We ran r2SCAN on K2BaCdBiSb [I212121] and found that its formation energy from the elements is -0.65 eV atom⁻¹.

When holes in In₃AsTeSe₂ [Cm] is calculated with HSE06+SOC, the Seebeck coefficient at 300 K and a carrier concentration of 1e+18 cm⁻³ is 500 uV/K, the Seebeck coefficient at 300 K and a carrier concentration of 1e+19 cm⁻³ is 308 uV/K, the Seebeck coefficient at 300 K and a carrier concentration of 1e+20 cm⁻³ is 147 uV/K and the Seebeck coefficient at 300 K and a carrier concentration of 1e+21 cm⁻³ is 27 uV/K.